r2SCAN+rVV10 gives the Cmcm titanium disilicide (010)/P4/mmm FeNi(001) interface a work of separation of 5.21 J/m², a shortest distance across of 2.41 Å and a contact potential of -0.575 eV.

r2SCAN+rVV10 predicts that rhodium(111) on top of yttrium orthoaluminate (001) (remark: this method failed a lab check: a work of adhesion's change between two substrates) has a work of separation of 1.71 J/m², a work of adhesion (at most twice the metal's surface energy) of 1.71 J/m² and a contact angle of 111 degrees.

r2SCAN+rVV10 predicts that the P6/mmm yttrium diboride (10-10)/Fm-3m hafnium carbide (100) interface, fit 2 has a work of separation of 4.79 J/m², a shortest distance across of 1.54 Å and a contact potential of 0.701 eV.

r2SCAN+rVV10 predicts that the Immm Ti3B4(001)/I4/mcm copper dialuminide (101) interface has a work of separation of 2.95 J/m², a shortest distance across of 2.27 Å and a contact potential of -0.72 eV.

r2SCAN+rVV10 predicts that the F-43m ScAuSn(110)/P-4m2 Ga2AsP(100) [zincblende (110)] interface has a work of separation of 1.49 J/m², a shortest distance across of 2.51 Å and an interface dipole of -0.29 eV.

r2SCAN+rVV10 gives the P-6m2 molybdenum phosphide (0001)/I-42d cadmium tin phosphide (110) interface, fit 2 (remark: this method failed a lab check: work of separation) a work of separation of 3.36 J/m².

r2SCAN+rVV10 gives the P42/mnm titanium dioxide (110)/I41/amd hafnium silicate (100) interface a work of separation of 0.767 J/m², a shortest distance across of 2.08 Å and an interface dipole of 0.484 eV.

r2SCAN+rVV10 predicts that the Fm-3m gold(111)/F-43m ErNiSb(110) interface (remark: this method failed a lab check: work of separation) has a work of separation of 2.20 J/m².

r2SCAN+rVV10 predicts that the F-43m cadmium selenide (110)/I41/amd calcium chromate (101) interface has a work of separation of 0.32 J/m², a shortest distance across of 2.31 Å and an interface dipole of 1.07 eV.

r2SCAN+rVV10 predicts that the Cmcm tin selenide (010)/Pnma yttrium fluoride (010) interface has a work of separation of 0.26 J/m², a shortest distance across of 2.96 Å and an interface dipole of -0.01 eV.

r2SCAN+rVV10 gives P63mc ZnS(10-10) [4H polytype] on P-4m2 AlInP2(100) [zincblende (110)] a work of separation of 0.60 J/m², a shortest distance across of 2.33 Å and an interface dipole of 0.41 eV.

r2SCAN+rVV10 predicts that the Fm-3m strontium sulfide (100)/I41/amd tantalum borate (110) interface has a work of separation of 0.43 J/m², a shortest distance across of 2.67 Å and an interface dipole of -0.32 eV.

r2SCAN+rVV10 gives the P-3m1 platinum ditelluride (0001)/P6222 niobium digermanide (10-11) interface a work of separation of 1.02 J/m², a shortest distance across of 2.75 Å and a contact potential of 0.0112 eV.

r2SCAN+rVV10 gives the P63/mmc Ti2AlC(0001)/P63mc beryllium oxide (10-10) interface (remark: this method failed a lab check: work of separation) a work of separation of 1.73 J/m².

r2SCAN+rVV10 gives TiN(001) on La2SiO5(100) (X1 oxyorthosilicate structure) (remark: this method failed a lab check: a work of adhesion's change between two substrates) a work of separation of 1.16 J/m², a work of adhesion (at most twice the metal's surface energy) of 1.16 J/m² and a contact angle of 111 degrees.

r2SCAN+rVV10 predicts that tungsten(110) on top of C-ended ditungsten carbide (110) has a work of separation of 4.45 J/m², a work of adhesion (at most twice the metal's surface energy) of 4.45 J/m², a contact angle of 82.1 degrees and a spacing of 1.45 Å.

r2SCAN+rVV10 gives the F-43m silver iodide (110)/I-42d copper indium sulfide (110) interface a work of separation of 0.387 J/m², a shortest distance across of 2.44 Å and an interface dipole of -0.117 eV.

r2SCAN+rVV10 predicts that the Fm-3m germanium telluride (110)/R-3c lanthanum aluminate (11-20) interface has a work of separation of 0.613 J/m², a shortest distance across of 1.95 Å and an interface dipole of 0.633 eV.

r2SCAN+rVV10 gives the Fd-3m HfW2(100)/Fm-3m sodium chloride (100) interface (remark: this method failed a lab check: work of separation) a work of separation of 0.85 J/m².

r2SCAN+rVV10 gives the R-3c iridium trifluoride (10-14)/F-43m indium phosphide (110) interface a work of separation of 2.11 J/m², a shortest distance across of 2.21 Å and an interface dipole of 1.74 eV.

r2SCAN+rVV10 gives I41/amd YSi2(103) on P63/mmc Ti3Al(10-10) a work of separation of 2.88 J/m², a shortest distance across of 2.38 Å and a contact potential of 0.07 eV.

r2SCAN+rVV10 gives the Fm-3m rhodium(111)/Pmmn Cu3Sn(100) interface a work of separation of 4.09 J/m², a shortest distance across of 2.64 Å and a contact potential of 0.409 eV.

r2SCAN+rVV10 predicts that the Fm-3m cobalt(110)/Pm-3m FeCo(110) interface has a work of separation of 4.44 J/m², a shortest distance across of 2.32 Å and a contact potential of -0.381 eV.

r2SCAN+rVV10 gives the P-6m2 LiPd(10-10)/P6/mmm yttrium disilicide (10-11) interface a work of separation of 3.01 J/m², a shortest distance across of 2.34 Å and a contact potential of 0.47 eV.

r2SCAN+rVV10 predicts that I4/mcm Hf2Si(211) on P63/mmc MoTe2(0001) (remark: this method failed a lab check: work of separation) has a work of separation of 0.99 J/m².

r2SCAN+rVV10 predicts that the Fm-3m thulium nitride (100)/Pnma GaO2H(100) interface has a work of separation of 0.939 J/m², a shortest distance across of 1.03 Å and an interface dipole of -0.695 eV.

r2SCAN+rVV10 gives the Fm-3m silver(110)/F-43m aluminum arsenide (110) interface (remark: this method failed a lab check: work of separation) a work of separation of 1.21 J/m².

r2SCAN+rVV10 predicts that the P4/mmm platinum manganese (001)/Cmcm LaRh(010) interface has a work of separation of 3.19 J/m², a shortest distance across of 2.99 Å and a contact potential of 2.24 eV.

r2SCAN+rVV10 predicts that the Fm-3m potassium fluoride (100)/F-43m cadmium selenide (100) interface has a work of separation of 0.356 J/m², a shortest distance across of 2.30 Å and an interface dipole of -1.58 eV.

r2SCAN+rVV10 predicts that the P-3m1 thulium oxysulfide (01-11)/I41/a barium molybdate (101) interface has a work of separation of 0.69 J/m², a shortest distance across of 2.38 Å and an interface dipole of 2.57 eV.

r2SCAN+rVV10 gives P42/n Ag4SiO4(110) on P42/mnm MgTa2O6(101) a work of separation of 1.11 J/m², a shortest distance across of 1.96 Å and an interface dipole of -0.12 eV.

r2SCAN+rVV10 predicts that the P63mc gallium nitride (0001)A/P63/mmc molybdenum disulfide (0001) interface has a work of separation of 0.634 J/m², a shortest distance across of 1.59 Å and an interface dipole of -0.0430 eV.